PET-OMat-S (machine-learned potential) predicts that LaGa2 (space group P6/mmm) has a unit cell volume (3 atoms) of 72.46 Å³. DFT (r2SCAN) predicts that Zr2Fe3Ni (space group R-3m) (remark: not the ground state) has a cell volume V (hexagonal axes) of 264.1 Å³, a number of atoms in the cell of 18 and a volume per atom of 14.67 Å³. AM05 gives the lithium tungsten oxide Li₄WO₅ (space group I4, no. 79) a unit cell volume (Z = 2) of 179.7 Å³ and a volume per atom of 8.987 Å³. rev-vdW-DF2 predicts that Br2 Cl2 Ge1 Na2 (space group Cmmm, no. 65) has a cell volume of 372.4 Å³, a number of atoms in the cell of 14 and a volume per atom of 26.60 Å³. DFT (r2SCAN) gives Cu2 Ge1 S2 Se2 Zn1 (space group C2, no. 5) a volume of the unit cell (16 atoms) of 321.2 Å³. DFT (LDA) predicts that the mercury zinc selenide Hg₃ZnSe₄ (space group I4̄2m, no. 121) has a unit cell volume (16 atoms) of 422.1 Å³. r2SCAN+rVV10 gives AgCuIn2Te2Se2 (space group C2) a conventional cell volume (16 atoms) of 457.9 Å³. PET-OMat-S+D3(BJ) (machine-learned potential) predicts that SrI₂ (strontium diiodide) (space group R3̄m, no. 166) has a volume of the conventional unit cell (hexagonal axes) of 803.0 Å³ and a number of atoms in the cell of 18. DFT-PBEsol gives beta-cobalt monoaluminide a unit cell volume (Z = 1) of 22.66 Å³ and a volume per atom of 11.33 Å³. MACE-MPA-0 (machine-learned potential) gives Sn (elemental tin) (space group I4/mmm, no. 139) a volume of the unit cell (8 atoms) of 301.1 Å³. SOGGA predicts that W2RhCo (space group I4/mmm) has a unit-cell volume (Z = 2) of 108.4 Å³ and a volume per atom of 13.56 Å³. HISS gives the titanium aluminum indium nitride Ti₆AlInN₂ (space group Fm3̄m, no. 225) a volume of the unit cell of 557.1 Å³ and a number of formula units Z of 4. r2SCAN+rVV10 gives the lanthanum telluride La₂Te (space group R3̄m, no. 166) a unit cell volume (hexagonal axes, Z = 3) of 342.4 Å³. r2SCAN+rVV10 gives NaTlTe2 (space group P63/mmc) a unit-cell volume (8 atoms) of 282.1 Å³. DFT-PBE predicts that rhombohedral silver tantalate (space group R3c, no. 161) has a unit cell volume (hexagonal axes, Z = 6) of 373.6 Å³. DFT (r2SCAN) gives As1 Cs1 Na2 O4 (space group I4̄2m, no. 121) a volume of the conventional unit cell of 268.3 Å³ and a number of formula units Z of 2. MACE-MPA-0 (machine-learned potential) predicts that TaO₂ (tantalum(IV) oxide) (space group I4₁/amd, no. 141) has a unit-cell volume (Z = 4) of 148.2 Å³. DFT-PBEsol predicts that the tin indium oxide Sn₃In₂O₆ (space group I4/mmm, no. 139) has a volume of the unit cell of 338.3 Å³ and a number of formula units Z of 2. DFT-PBEsol gives Nb₂Pd intermetallic (space group I4/mcm, no. 140) a conventional cell volume of 204.0 Å³, a number of formula units Z of 4 and a volume per atom of 17.00 Å³. DFT-PBEsol gives MoNi₄ intermetallic (space group I4/m, no. 87) a volume of the unit cell (10 atoms) of 112.2 Å³. rev-vdW-DF2 gives CuO (copper monoxide) (space group Cmce, no. 64) a volume of the conventional unit cell (Z = 8) of 164.3 Å³. DFT (r2SCAN) gives ZrV2O7 (space group Pa-3) a unit cell volume (40 atoms) of 708.4 Å³. DFT (r2SCAN) predicts that HfTaFeCoAs2 (space group Pmn21) has a cell volume (12 atoms) of 186.6 Å³. DFT (r2SCAN) predicts that F3 H2 K1 (space group Immm, no. 71) has a volume of the unit cell of 179.4 Å³, a number of formula units Z of 2 and a volume per atom of 14.95 Å³.